Simulation summary

formula  space group  system  theory  remark  result
InAl2F9  P321  -  r2SCAN meta-GGA  -  isochoric heat capacity (50 K) 34 J/(mol K); isochoric heat capacity (100 K) 96 J/(mol K); isochoric heat capacity (200 K) 186 J/(mol K); isochoric heat capacity (298 K) 233 J/(mol K); isochoric heat capacity (600 K) 280 J/(mol K); isochoric heat capacity (1000 K) 292 J/(mol K)
Sr2ZnAsP  Cmc2_1, No. 36  -  r²SCAN+rVV10  -  vibrational entropy (50 K) 21.0 J/(mol K); vibrational entropy (100 K) 66.0 J/(mol K); vibrational entropy (200 K) 136.0 J/(mol K); vibrational entropy (298 K) 182.0 J/(mol K); vibrational entropy (600 K) 267.0 J/(mol K); vibrational entropy (1000 K) 330.0 J/(mol K)
C2H12FeN10O6  P-1, No. 2  -  r²SCAN+rVV10  -  vibrational entropy (50 K) 31 J/(mol K); vibrational entropy (100 K) 96 J/(mol K); vibrational entropy (200 K) 232 J/(mol K); vibrational entropy (298 K) 350 J/(mol K); vibrational entropy (600 K) 651 J/(mol K); vibrational entropy (1000 K) 942 J/(mol K)
amorphous In14Ga8Te73Se5  -  -  r²SCAN+rVV10  a learned potential made the glass  vibrational entropy at 300 K 5.87 k_B per atom; zero-point energy 18.5 meV/atom
Mg2VO4  I41/amd  -  r²SCAN+U  -  vibrational entropy (50 K) 2.1 J/(mol K); vibrational entropy (100 K) 15.4 J/(mol K); vibrational entropy (200 K) 59.5 J/(mol K); vibrational entropy (298 K) 104.3 J/(mol K); vibrational entropy (600 K) 206.5 J/(mol K); vibrational entropy (1000 K) 291.2 J/(mol K)
CaGeSe2  Pm, No. 6  -  PBEsol, quasi-harmonic to first order, at constant pressure, with the electrons' part, if any  -  heat capacity at constant pressure at 300 K by PBEsol 96.8 J/(mol K)
CaNi2Al2  P4/nmm, No. 129  -  r2SCAN meta-GGA  -  energy above hull 128 meV/atom; cohesive energy 4.13 eV/atom; states at Fermi level 0.56 per eV per atom; unenhanced Sommerfeld coefficient 6.60 mJ/(mol K²); density 4.21 g/cm³
Cu2TiSe3  C2/m, No. 12  -  r2SCAN meta-GGA  -  isochoric heat capacity (50 K) 45.0 J/(mol K); isochoric heat capacity (100 K) 97.2 J/(mol K); isochoric heat capacity (200 K) 132.0 J/(mol K); isochoric heat capacity (298 K) 141.0 J/(mol K); isochoric heat capacity (600 K) 147.6 J/(mol K); isochoric heat capacity (1000 K) 148.8 J/(mol K)
K3Bi2InS6  P-3m1, No. 164  -  r²SCAN+rVV10, harmonic, at constant volume  -  harmonic heat capacity at 298 K by r2SCAN 283 J/(mol K)
Pd2ZnIn  P4/mmm  -  r2SCAN meta-GGA  -  energy above hull 30 meV/atom; cohesive energy 3.57 eV/atom; states at Fermi level 0.38 per eV per atom; unenhanced Sommerfeld coefficient 3.60 mJ/(mol K²); density 10.41 g/cm³
amorphous Si65N35 at 2.403 g/cm³  -  -  r²SCAN+rVV10  a learned potential made the glass  vibrational entropy at 300 K 1.76 k_B per atom; zero-point energy 85.9 meV/atom
Ta4BP  P4/mcc, No. 124  -  r2SCAN meta-GGA  -  energy above hull 90 meV/atom; cohesive energy 7.58 eV/atom; states at Fermi level 0.34 per eV per atom; unenhanced Sommerfeld coefficient 4.74 mJ/(mol K²); density 14.64 g/cm³; formation energy with spin-orbit coupling -0.692 eV/atom
Co4AgPd  P4/mmm, No. 123  -  PBEsol+DMFT  -  electronic heat capacity coefficient γ 215.64 mJ/(mol K²)
Sr6In2NF  Fm-3m, No. 225  -  r²SCAN+rVV10  -  energy above hull 0.0 meV/atom; cohesive energy 3.41 eV/atom; states at Fermi level 0.34 per eV per atom; unenhanced Sommerfeld coefficient 8.0 mJ/(mol K²); density 4.50 g/cm³
Tb12Os5C15  P-62m  -  r2SCAN meta-GGA  -  energy above hull 0.0 meV/atom; states at Fermi level 0.52 per eV per atom; unenhanced Sommerfeld coefficient 39.7 mJ/(mol K²); density 9.95 g/cm³; net moment without 4f moments 1.36 μB per formula unit; formation energy with spin-orbit coupling -0.488 eV/atom
La2NiPd3Sn4  P-4m2  -  r2SCAN meta-GGA  -  energy above hull 24 meV/atom; cohesive energy 4.56 eV/atom; states at Fermi level 0.58 per eV per atom; unenhanced Sommerfeld coefficient 13.6 mJ/(mol K²); density 8.44 g/cm³; formation energy with spin-orbit coupling -0.771 eV/atom
TiAs (titanium arsenide)  P-6m2, No. 187  -  PBEsol+DMFT  -  electronic heat capacity coefficient γ 11.794 mJ/(mol K²)
HgBeTe2  Pna2_1, No. 33  -  r²SCAN+rVV10  -  isochoric heat capacity (50 K) 43.2 J/(mol K); isochoric heat capacity (100 K) 65.2 J/(mol K); isochoric heat capacity (200 K) 83.2 J/(mol K); isochoric heat capacity (298 K) 90.8 J/(mol K); isochoric heat capacity (600 K) 97.2 J/(mol K); isochoric heat capacity (1000 K) 98.8 J/(mol K)
Ba3FeWN5  C2/m  -  PET-OMat, harmonic, at constant volume, on a structure that the potential relaxed and DFT didn't  -  harmonic heat capacity at 298 K by a learned potential 207 J/(mol K)
Zn3BN3  P6_3/m, No. 176  -  PET-MAD, harmonic, on a structure that the potential relaxed and DFT didn't  -  ratio of the lowest phonon gap's upper edge to its lower (1 if there is no gap) by a learned potential 1.47; zero-point energy by a learned potential 83.7 meV per atom; vibrational entropy at 298 K by a learned potential 131.6 J/(mol K)
Ti2NbMoSe8  Cm, No. 8  (100)-plane biaxial strain: +0.5%  PBEsol+DMFT  -  electronic heat capacity coefficient γ 34.88 mJ/(mol K²)
LaThH4  I41/amd  -  r²SCAN, harmonic  -  ratio of the lowest phonon gap's upper edge to its lower (1 if there is no gap) by r2SCAN 5.69; zero-point energy by r2SCAN 123.1 meV per atom; vibrational entropy at 298 K by r2SCAN 95.4 J/(mol K)
SrPdSn2  Cmcm, No. 63  -  r2SCAN meta-GGA  -  energy above hull 0.0 meV/atom; cohesive energy 3.82 eV/atom; states at Fermi level 0.39 per eV per atom; unenhanced Sommerfeld coefficient 3.68 mJ/(mol K²); density 6.81 g/cm³; formation energy with spin-orbit coupling -0.715 eV/atom
ordered Hf1.5Zr0.5NbAl  Pmmm, No. 47  -  r²SCAN, quasi-harmonic to first order, at constant pressure, with the electrons' part, if any  -  heat capacity at constant pressure at 300 K by r2SCAN 97.2 J/(mol K)